* Fm-3m Ca(111) on I41md NbP(001): r²SCAN+rVV10 shortest nearest-neighbor distance across the interface 3.10 Å
* Nb<sub>2</sub>Au in No. 139: r²SCAN plasma frequency ω<sub>p</sub> 6.08 eV, rms electron group velocity at E<sub>F</sub> 6.64 ×10⁵ m/s, ρ·λ 9.42 ×10⁻¹⁶ Ω m², minimum plasma frequency 5.59 eV, largest intraband plasma frequency 6.31 eV, best-axis ρλ 8.21 ×10⁻¹⁶ Ω m²
* MgCd<sub>7</sub>Te<sub>8</sub> in No. 216, point defect Te<sub>i</sub>: r²SCAN+rVV10 with HSE06 band edges zero-phonon transition energy for electron capture by the q = +1 defect 1.37 eV, lattice reorganization energy λ (e⁻ capture, initial q = +1) 0.18 eV, average phonon energy ⟨ħω⟩ for electron trapping at a defect of charge +1 20 meV, lower bound on the HR factor for electron capture at charge +1 9.2, classical electron capture barrier for charge state +1 1.98 eV, E<sub>em</sub> (radiative e⁻ capture, initial charge +1) 1.19 eV
* Ca<sub>3</sub>PtAu<sub>3</sub> in No. 12: r²SCAN resistivity–mean free path product along the worst axis 33.2 ×10⁻¹⁶ Ω m²